Crystal, Space group, System, Theory, Result
Sc₂Mn₃Al intermetallic, C2, -, r2SCAN, magnetization M 0.00 μ_B/atom
monoclinic Li₂ZrO₃, -, -, r2SCAN, second-order elastic constant C44 51.0 GPa; second-order elastic constant C55 59.1 GPa; second-order elastic constant C66 60.3 GPa; second-order elastic constant C15 44.9 GPa; second-order elastic constant C25 -8.2 GPa; second-order elastic constant C35 16.3 GPa
indium gallium zinc oxide InGaZnO₄, P2/m, "H–vacancy complex (Hᵢ–v_In), ordered arrangement of the alloy atoms", HSE06, (-1/-2) level relative to the valence band maximum 1.24 eV; (-1/-2) level's depth below the conduction band minimum 1.74 eV
C₄H₄N₈O₂, P2₁/c, -, r²SCAN+rVV10, number of electrons in occupied 2p states per N atom 3.1; occupied N 2p band center relative to the valence band maximum -5.42 eV
Rb₃Ge₂TaO₈, P3̄m1, -, r2SCAN, density of states effective mass for electrons 1.7 m_0; 300 K effective density of conduction-band states NC 5.6e+19 cm⁻³; splitting between the lowest and second-lowest conduction bands 0.51 eV; hole effective mass mh* 4.0 m_0; hole density-of-states effective mass 4.8 m_0; effective valence band density of states (300 K) 2.6e+20 cm⁻³
monoclinic ZnSiO₃(110)/tetragonal Sr₂TiO₄(110) junction, -, -, r²SCAN+rVV10 with HSE06 band edges, band offset VBM(ZnSiO₃) − VBM(Sr₂TiO₄) -0.97 eV; band offset CBM(ZnSiO₃) − CBM(Sr₂TiO₄) 1.04 eV
calcium gallium silicide Ca₃GaSi₃, Imm2, -, r2SCAN, free-carrier plasma frequency 2.91 eV; √⟨v_F²⟩ 4.37 ×10⁵ m/s; resistivity–mean free path product (ρλ) 27.9 ×10⁻¹⁶ Ω m²; lowest plasma frequency ωp 1.64 eV; maximum plasma frequency 3.98 eV; electrical resistivity times electron mean free path (ρ·λ) for transport along the best axis 15.4 ×10⁻¹⁶ Ω m²
indium tungsten oxide In₆WO₁₂, R3̄, "biaxial ε∥ = +3%, (0001) plane", r²SCAN+D3(BJ)-ATM, static k value 59.5